Computed values

Task: estimate the optB86b-vdW result for Y₄P₃Se (I4/mmm).
Answer: DOS within ~0.2 eV of E_F 0.212 states/eV per atom

Task: estimate the GGA-PBEsol result for GaAl₂BP₄ (Imm2) (remark: doubtful: the average over energy may be far from the value at the Fermi level itself, and can even change the other way).
Answer: DOS within ~0.2 eV of E_F 0.310 states/eV per atom

Task: estimate the r2SCAN+rVV10 result for V2PdSi2 (P4/mbm) (-2.25% biaxial strain in the (001) plane).
Answer: DOS within ~0.2 eV of E_F 0.828 states/eV per atom

Task: estimate the r²SCAN result for the (010) surface of UFeSi (Pnma) (5.8 Å film).
Answer: DOS within ~0.2 eV of E_F 1.568 states/eV per atom